crystal & symmetry & theory & result \\
\hline
PbICl & Pnma, No. 62 & r2SCAN+rVV10 & centre of gravity of the occupied Cl 3p states with respect to the top of the valence band -2.33 eV \\
RbAuNpTe3 & Cmcm, No. 63 & r2SCAN+rVV10 & centre of gravity of the occupied Np 5f states with respect to the top of the valence band -0.97 eV; electron occupation of the 5s subshell per tellurium atom 1.7; centre of gravity of the occupied Te 5s states with respect to the top of the valence band -10.62 eV; electron occupation of the 5p subshell per tellurium atom 4.5; centre of gravity of the occupied Te 5p states with respect to the top of the valence band -2.05 eV \\
K5PaSe5 & C2/m, No. 12 & r2SCAN+rVV10 & centre of gravity of the occupied Se 4p states with respect to the top of the valence band -1.02 eV \\